Computed values

- CaPbLa2O6 (space group R3): r2SCAN volume of the conventional unit cell (hexagonal axes, Z = 3) 465.3 Å³
- Cd4SbAsI2 (space group I-4, tetragonal): AM05 volume of the conventional unit cell (16 atoms) 569.5 Å³, volume per atom 35.59 Å³
- barium orthogermanate (space group Ama2, orthorhombic): rigid-ion Morse (force field) volume of the conventional unit cell 522.5 Å³, number of atoms in the cell 28
- scandium fluoride (space group Pm-3m, cubic): MS2 volume of the conventional unit cell (Z = 1) 66.55 Å³, volume per atom 16.64 Å³
- LaAgBiSb (space group P4/nmm, tetragonal): r2SCAN volume of the conventional unit cell (8 atoms) 222.7 Å³
- VCr4ReAs2 (space group P-4m2, tetragonal): PBE volume of the conventional unit cell (Z = 1) 101.6 Å³
- V2Mn4Ga3C3 (space group C2/c): r2SCAN volume of the conventional unit cell 558.7 Å³, number of formula units Z 4
- Pb5CdS6 (space group P-3m1, trigonal): SevenNet-l3i5 (machine-learned potential) volume of the conventional unit cell (Z = 1) 311.4 Å³